First-principles data

Within DFT-r2SCAN, Y$_{2}$AgGe (space group Amm2, No. 38) is found to have a formation energy relative to the convex hull of 59 meV atom⁻¹, an atomization energy per atom of 4.41 eV/atom, a density of states at the Fermi level of 0.45 per eV per atom, a Sommerfeld constant without mass enhancement of 4.24 mJ/(mol K²) and a density of 6.16 g/cm³.

Within DFT-r2SCAN, Mn2SnS4 (space group Imma) is found to have a formation energy relative to the convex hull of 10 meV atom⁻¹, an atomization energy per atom of 3.92 eV/atom, a density of states at the Fermi level of 0.05 per eV per atom, a Sommerfeld constant without mass enhancement of 0.84 mJ/(mol K²), a density of 4.06 g/cm³ and a formation energy with SOC of -0.838 eV/atom. Measurements on Mn2SnS4 (tetragonal) find a density of 4.15 g/cm³ (calculated from X-ray cell).

Within PET-OMAD-S (machine-learned potential), YMg$_{3}$Pt$_{4}$Sb$_{4}$ (space group P$\bar{4}$3m, No. 215) is found to have a mean coefficient of linear thermal expansion at room temperature of 13.15 ppm/°C, a thermodynamic Grüneisen parameter γ$_{th}$ at room temperature of 2.056, a constant-pressure heat capacity (Cp) at room temperature of 293.3 J/(mol K) and an entropy (298.15 K) of 458.8 J/(mol K).

ordered Mo$_{0.25}$W$_{0.75}$ (space group Immm, No. 71) (-2% biaxial strain in the (010) plane) was studied in PBEsol+DMFT, where its electronic heat capacity coefficient equals 1.144 mJ/(mol K²).

Within PBEsol+DMFT, Ta$_{2}$Mn (space group I4/mmm, No. 139) is found to have an electronic heat capacity coefficient of 3.258 mJ/(mol K²).

Ca$_{2}$MoSeO$_{8}$ (space group I$\bar{4}$, No. 82) was studied in DFT-PBEsol, where its ε$_{∞}$ (isotropic average) equals 3.768, its mean coefficient of linear thermal expansion at room temperature equals 13.14 ppm/°C, its thermodynamic Grüneisen parameter γ$_{th}$ at room temperature equals 1.355, its constant-pressure heat capacity (Cp) at room temperature equals 228.2 J/(mol K), its entropy (298.15 K) equals 235.6 J/(mol K) and its long-wavelength refractive index n$_{∞}$ averaged over polarisation directions equals 1.941.

SrPt5Ga3 (space group Cmcm) was studied in DFT-r2SCAN, where its formation energy relative to the convex hull equals 71 meV atom⁻¹, its atomization energy per atom equals 5.05 eV/atom, its density of states at the Fermi level equals 0.34 per eV per atom, its Sommerfeld constant without mass enhancement equals 7.20 mJ/(mol K²), its density equals 12.67 g/cm³ and its formation energy with SOC equals -0.719 eV/atom.

TmNi2Ge2 (space group I4/mmm, #139) was studied in DFT-r2SCAN, where its formation energy relative to the convex hull equals 0.0 meV atom⁻¹, its density of states at the Fermi level equals 0.59 per eV per atom, its Sommerfeld constant without mass enhancement equals 7.00 mJ/(mol K²) and its density equals 9.23 g/cm³.

MgCuAs (space group P4/nmm) was studied in DFT-r2SCAN, where its isochoric molar heat capacity at 50 K equals 23.7 J/(mol K), its isochoric molar heat capacity at 100 K equals 49.8 J/(mol K), its isochoric molar heat capacity at 200 K equals 66.6 J/(mol K), its isochoric molar heat capacity at 298 K equals 70.8 J/(mol K), its isochoric molar heat capacity at 600 K equals 73.8 J/(mol K) and its isochoric molar heat capacity at 1000 K equals 74.4 J/(mol K).

Gd$_{2}$V$_{2}$O$_{7}$ (space group Fd$\bar{3}$m, No. 227) was studied in DFT-r2SCAN, where its formation energy relative to the convex hull equals 72 meV atom⁻¹, its atomization energy per atom equals 6.57 eV/atom, its density of states at the Fermi level equals 0.12 per eV per atom, its Sommerfeld constant without mass enhancement equals 3.2 mJ/(mol K²) and its density equals 6.85 g/cm³.

Zn$_{3}$Si$_{7}$P$_{6}$ (space group I$\bar{4}$3m, No. 217) was studied in r²SCAN, harmonic, at constant volume, where its harmonic heat capacity C$_{V}$ at 298 K (r2SCAN) equals 328 J/(mol K).

Within DFT-r2SCAN, NdPd2Ge2 (space group I4/mmm, #139) is found to have a formation energy relative to the convex hull of 0.0 meV atom⁻¹, a density of states at the Fermi level of 0.48 per eV per atom, a Sommerfeld constant without mass enhancement of 5.60 mJ/(mol K²) and a density of 8.84 g/cm³.

Within DFT-r2SCAN, Li$_{8}$SiO$_{6}$ (space group P6$_{3}$cm, No. 185) is found to have a vibrational entropy S$_{vib}$ at T = 50 K of 3 J/(mol K), a vibrational entropy S$_{vib}$ at T = 100 K of 22 J/(mol K), a vibrational entropy S$_{vib}$ at T = 200 K of 102 J/(mol K), a vibrational entropy S$_{vib}$ at T = 298 K of 188 J/(mol K), a vibrational entropy S$_{vib}$ at T = 600 K of 396 J/(mol K) and a vibrational entropy S$_{vib}$ at T = 1000 K of 574 J/(mol K).

NbCrN (space group P4/nmm) (+0.5% uniaxial strain along [110]) was studied in PBEsol+DMFT, where its electronic heat capacity coefficient equals 3.129 mJ/(mol K²).

Within DFT-r2SCAN, a-Ni$_{60}$Nb$_{31}$Mo$_{9}$ (at.%) (remark: a learned potential made the glass) is found to have a density of states at the Fermi level of 0.86 per eV per atom and a bare Sommerfeld coefficient of 2.4 ×10⁻⁴ k_B/K per atom.

Y$_{5}$Si$_{3}$H (space group P6$_{3}$/mcm, No. 193) was studied in DFT-r2SCAN, where its formation energy relative to the convex hull equals 6 meV atom⁻¹, its atomization energy per atom equals 4.90 eV/atom, its density of states at the Fermi level equals 0.47 per eV per atom, its Sommerfeld constant without mass enhancement equals 9.99 mJ/(mol K²) and its density equals 4.52 g/cm³.